PBEsol run on tetragonal HgBaAsH (space group P4/nmm, tetragonal), (001) in-plane biaxial strain of -0.5% finished: strain normal to the (001) plane = 0.966 %
HSE06 run on tetragonal MnLiCsTe₂ (space group I-4m2, tetragonal), (001) in-plane biaxial strain of +1.6% (remark: not the ground state) finished: strain normal to the (001) plane = -1.229 %
HSE06+D3 run on triclinic C₁₃H₁₂N₂O₂ (space group P-1, triclinic), (001) in-plane biaxial strain of +1.6% finished: strain normal to the (001) plane = -1.919 %
HSE06 run on tetragonal ordered Sc₀.₅In₀.₂₅Al₀.₂₅N (space group P4mm, tetragonal), (001) in-plane biaxial strain of +2.25% finished: strain normal to the (001) plane = -1.647 %
r²SCAN run on tetragonal IrCuLa₂As₂O₂ (space group P-4m2, tetragonal), (001) in-plane biaxial strain of -4.5% finished: strain normal to the (001) plane = 6.280 %
r²SCAN run on K2NiF4-type ZrBa₂O₄, (001) in-plane biaxial strain of -4.5% finished: strain normal to the (001) plane = 3.481 %
r²SCAN run on tetragonal Al₃Rh₂Nb (space group P4/mmm, tetragonal), (001) in-plane biaxial strain of -2% finished: strain normal to the (001) plane = 2.243 %
r²SCAN run on CuPt4 (space group I4/m), +0.8% biaxial strain in the (001) plane finished: strain normal to the (001) plane = -1.227 %